Compound, Space group, Theory, Mean interband ε″ (800–2500 nm)
YZn2In2, I4/mmm, r²SCAN, 30
MgHf4InC2, P-6m2, r²SCAN, 24
AgNb2Se2S4, C2/m, r²SCAN+rVV10, 9.7
YTi2, Cmcm, r²SCAN, 35
CuAg12In3, P4/mmm, r²SCAN, 31
PtSe2 (platinum diselenide), Cmcm, r²SCAN, 12
LaNi3PtB, P6/mmm, r²SCAN, 36
V3SiC2, P63/mmc, r²SCAN, 37
AlTi4N3, P63/mmc, r²SCAN, 47
Nb8Sn2Ge, C2/m, r²SCAN, 44
SrPtZn, Pnma, r²SCAN, 25
La2Pt3Zn, Fmmm, r²SCAN, 26
YRh6In5, Cmmm, r²SCAN, 26
Nb4Ir5In, P4/mmm, r²SCAN, 25
TiNb3C2As2, P3m1, r²SCAN, 31
AuSnSe2, R-3m, r²SCAN, 13